Task: estimate the PBEsol+DMFT result for manganese aluminium boride MAB phase (Mn2AlB2) (ε = +2% along [100], all other strain components zero).
Answer: electronic specific-heat coefficient γ 19.745 mJ/(mol K²)

Q: What does r2SCAN+rVV10 give for amorphous lead tellurium oxide (Pb$_{0.1}$Te$_{0.9}$O$_{1.9}$) (remark: a learned potential made the glass)?
A: The vibrational entropy at 300 K is 3.05 k_B per atom and the zero-point energy per atom is 59.2 meV/atom.

Q: What does r2SCAN, harmonic, at constant volume give for Y2Zn15Ga2 [R-3m]?
A: The C$_{v}$ (r2SCAN, harmonic, T = 298 K) is 454 J/(mol K).

Q: What does DFT-r2SCAN give for CePuAl$_{4}$ [No. 216]?
A: The distance to the convex hull is 0.0 meV/atom, the cohesive energy is 4.10 eV/atom, the density of states at the Fermi level is 0.70 per eV per atom, the bare electronic specific heat coefficient γ is 9.96 mJ/(mol K²), the ρ$_{calc}$ is 6.67 g/cm^3 and the heat of formation with spin-orbit effects included is -0.498 eV/atom.